Simulation summary

Na2ClF (P4/mmm)
functional: PBEsol
unit-cell volume: 71.83 Å³
number of formula units Z: 1

NiAl6 (R-3)
functional: PET-OMat-S (machine-learned potential)
volume of the conventional unit cell (hexagonal axes): 317.3 Å³
number of atoms in the cell: 21

alpha-Sn (Fd-3m)
functional: LDA
unit cell volume (8 atoms): 263.7 Å³

Mo6Fe5BeB6 (Pmn21)
functional: r2SCAN
volume of the conventional unit cell (36 atoms): 371.2 Å³